{"formula": "silver chromium fluoride AgCrF6", "sg": "No. 2", "xc": "r²SCAN+U", "energy above the hull (EAH) [meV per atom]": 0.0, "density ρ [g cm⁻³]": 4.41}
{"formula": "sodium copper sulfide Na2Cu4S3", "sg": "No. 12", "xc": "r²SCAN + SOC", "remark": "The undoped crystal's own electrons and holes change the coefficient by 10 μV/K or more up to 10¹⁹ per cm³ at 300 K, up to 10²⁰ at 600 K and up to 10²⁰ at 900 K, and the second set's often at heavier doping and lower temperature too. Those values hang on the gap, and on giving electrons and holes the same relaxation time. r2SCAN usually makes a gap too narrow. HSE06 gives these bands a gap of 0.78 eV", "Seebeck coefficient at zero doping and 300 K with 1/τ(E) ∝ DOS(E) [uV/K]": -154, "Seebeck coefficient at zero doping and 600 K with 1/τ(E) ∝ DOS(E) [uV/K]": -59, "Seebeck coefficient at zero doping and 900 K with 1/τ(E) ∝ DOS(E) [uV/K]": -13}
{"formula": "Pt4Au intermetallic", "sg": "No. 166", "xc": "r²SCAN", "avg. Bader charge (Pt) [e]": -0.01, "avg. Bader charge (Au) [e]": 0.04}
{"formula": "holmium nickel phosphide HoNi4P2", "sg": "No. 136", "xc": "r²SCAN", "elastic stiffness C11 [GPa]": 267, "elastic stiffness C12 [GPa]": 134, "elastic stiffness C13 [GPa]": 145, "elastic stiffness C33 [GPa]": 295, "elastic stiffness C44 [GPa]": 102, "elastic stiffness C66 [GPa]": 95.3}
{"formula": "AuSbTe2", "sg": "R-3m", "xc": "r²SCAN+rVV10", "heat of formation [eV atom⁻¹]": -0.05}
{"formula": "Mg4Pd2Ga3 intermetallic", "sg": "No. 12", "xc": "r²SCAN", "volume-specific absorption cross-section σ_abs/V of a small sphere in H₂O (400–700 nm) [μm²/μm³]": 18, "volume-specific absorption cross-section σ_abs/V of a small sphere in H₂O (700–1350 nm) [μm²/μm³]": 3.9}
{"formula": "SrCaPdPt intermetallic", "sg": "No. 38", "xc": "r²SCAN", "interband part of Im ε(ω) at a photon energy of 0.5 eV": 40, "interband part of Im ε(ω) at a photon energy of 0.75 eV": 32, "interband part of Im ε(ω) at a photon energy of 1 eV": 27, "interband part of Im ε(ω) at a photon energy of 1.25 eV": 24, "interband part of Im ε(ω) at a photon energy of 1.5 eV": 18, "interband part of Im ε(ω) at a photon energy of 2 eV": 13}
{"formula": "CuH10C10P2O2I", "sg": "No. 5", "case": "electrons in the conduction band", "xc": "HSE06 + SOC", "maximum PF/τ at 300 K [×10¹⁰ W/(m K² s)]": 6.2, "maximum PF/τ at 600 K [×10¹⁰ W/(m K² s)]": 9.2, "maximum PF/τ at 900 K [×10¹⁰ W/(m K² s)]": 11}
{"formula": "TaOSe", "sg": "No. 14", "xc": "r²SCAN+rVV10", "nearest-neighbour Ta–O distance [Å]": 1.97, "nearest-neighbour Ta–Se distance [Å]": 2.53}
{"formula": "Ac(SeO4)Cl", "sg": "No. 12", "xc": "r²SCAN", "principal component of the electric field gradient at the actinium site [×10²¹ V/m²]": -6.91, "EFG asymmetry parameter η at the Ac site": 0.96, "principal component of the electric field gradient at the selenium site [×10²¹ V/m²]": 3.56, "EFG asymmetry parameter η at the Se site": 0.87, "principal component of the electric field gradient at the chlorine site [×10²¹ V/m²]": 2.80, "EFG asymmetry parameter η at the Cl site": 0.21}
{"formula": "MgZn4Se3Te2", "sg": "Cm", "xc": "HSE", "calculated E_gap [eV]": 2.17}
{"formula": "Hf2NbCN", "sg": "R3m", "xc": "r²SCAN", "heat of formation [eV atom⁻¹]": -1.16}
{"formula": "strontia", "sg": "No. 194", "xc": "HSE", "calculated minimum direct band gap [eV]": 4.53, "calculated electronic band gap E_g with SOC included [eV]": 4.53, "experimental value": "SrO (Fm-3m): band gap = 5.8 eV; SrO (phase not stated): smallest direct gap = 5.79 eV (2 K, at X)"}
{"formula": "Sr3Zr2O7", "sg": "I4/mmm", "case": "(001) surface, ending in O over Sr", "xc": "r²SCAN", "surface energy σ [J m⁻²]": 0.91}
{"formula": "Tm6CoTe2", "sg": "P-62m", "xc": "r²SCAN", "remark": "4f moments left out; the magnetic order is undecided", "magnetic moment per atom [μ_B/atom]": 0.18}
{"formula": "rubidium copper platinum chloride RbCuPtCl6", "sg": "No. 149", "xc": "r²SCAN+rVV10 shifted to the HSE06 gap", "n(E ⊥ c) at 589 nm": 2.02, "index of refraction along c at a wavelength of 589 nm": 1.89}